[r2SCAN] amorphous Co74B21Cr5 (remark: a learned potential made the glass): harmonic heat capacity (500 K) = 0.486 J/(g K), harmonic heat capacity (600 K) = 0.494 J/(g K)
[r2SCAN] RuAl8 in I4/mmm, 99Ru Mössbauer spectrum: isomer shift against Ru metal (Ru) = -0.31 mm/s, quadrupole coupling (Ru) = 0.16 mm/s, field gradient Vzz (Ru) = 2.07 ×10²¹ V/m², field gradient's asymmetry (Ru) = 0.00